DFT results

formula & space group & case & functional & remark & result \\
\hline
tetragonal spinel lithium zinc niobate & P4_322, No. 95 & (001) face, terminated by a half layer of Zn, with O beneath, from the bulk band edges & HSE06 & - & surface ionization energy 8.03 eV \\
Ag3MnS8Sc3 & R-3m, No. 166 & (01-12) face, terminated by AgMnScS3 (out of AgMnScS4), with S beneath, from the bulk band edges & r2SCAN & - & surface ionization energy 5.45 eV \\
Ag3Ga2InSe6 & I-4, No. 82 & (105) face, AgSe-terminated, with Ag beneath, from the bulk band edges & r2SCAN+rVV10 & - & surface ionization energy 5.58 eV \\
K2NaNbSe4 & I-42m, No. 121 & (100) face, film thickness 4.0 Å & TASK & - & surface ionization energy 5.87 eV \\
Ca2CrN3 & P-1, No. 2 & (100) face, film thickness 9.4 Å & r2SCAN & - & surface ionization energy 2.63 eV \\
AsPdS & P2_13, No. 198 & (001) face, film thickness 11.8 Å & PBEsol & - & surface ionization energy 5.05 eV \\
ordered In0.5Al0.5As & P3m1, No. 156 & (11-20) face, film thickness 16.6 Å & HSE06 & - & surface ionization energy 5.38 eV \\
ordered Zr0.5Ti0.5O2 & C2/m, No. 12 & (001) face, film thickness 14.4 Å & HSE06 & - & surface ionization energy 7.26 eV \\
2H-copper indium oxide & P6_3/mmc, No. 194 & (10-11) face, terminated by a half layer of In, with O beneath, from the bulk band edges & r2SCAN & - & surface ionization energy 4.88 eV \\
BaDy2O5Pd & P4/mbm, No. 127 & (001) face, terminated by a half layer of O, with BaPd beneath, from the bulk band edges & r2SCAN & 4f levels left out & surface ionization energy 5.66 eV \\
lithium indium diphosphate (LiInP2O7) & P2_1, No. 4 & (100) face, O-terminated, with O beneath, from the bulk band edges & HSE06 & - & surface ionization energy 8.79 eV \\
Ca3La2Si4 & P2_1/c, No. 14 & (100) face, Si-terminated, with La beneath, from the bulk band edges & HSE06 & - & surface ionization energy 4.55 eV \\
Ba2O8Sn3 & C2/m, No. 12 & (110) face, O-terminated, with O and Ba beneath, from the bulk band edges & HSE06 & - & surface ionization energy 6.15 eV \\
SrZnAsF & P4/nmm & (101) surface, ending in As over ZnF, from the bulk band edges & HSE06 & - & surface ionization energy 4.69 eV \\
ordered PbZr0.5Ti0.5O3 & Cm, No. 8 & (010) face, terminated by a half layer of O, with Pb2ZrTiO2 beneath, from the bulk band edges & r2SCAN & - & surface ionization energy 6.35 eV \\
CoMnNd2O6 & P2_1/c, No. 14 & (10-1) face, O-terminated, with O, O and Nd2CoMn beneath, from the bulk band edges & HSE06 & 4f levels left out & surface ionization energy 6.08 eV \\
In2AlN3 & Cmc21 & (100) surface, ending in In over N, from the bulk band edges & HSE06 & - & surface ionization energy 5.82 eV \\
zinc hexafluorotitanate (ZnTiF6) & R-3, No. 148 & (01-12) face & r2SCAN & - & surface ionization energy 9.90 eV \\
Ba4O8SbY & Cmmm, No. 65 & (111) face, O-terminated, with 2 Ba beneath, from the bulk band edges & r2SCAN & - & surface ionization energy 3.83 eV \\
H2S2Sr & - & ultrathin sheet & HSE12s & - & ionization potential 6.06 eV \\
PbFCl-type FNdS & - & (001) face, film thickness 20.4 Å & PBEsol & - & surface ionization energy 5.80 eV \\
Zn2TiO4 & Imma & (110) surface, ending in half a plane of Zn over ZnTiO4, from the bulk band edges & r2SCAN & - & surface ionization energy 5.96 eV \\
C12H8Hg2I4N6 & P-1 & (11-1) surface, ending in H (out of CH3) over CH2 (out of CH3), 2 C, CN, CH, NI (out of HgNI), C, N, N, C, HgN (out of HgNI) and I, from the bulk band edges & HSE06 & - & surface ionization energy 6.29 eV \\
diindium pentatelluride (In2Te5) & C2/m, No. 12 & (20-1) face, Te-terminated, with Te and In beneath, from the bulk band edges & r2SCAN+rVV10 & - & surface ionization energy 5.07 eV \\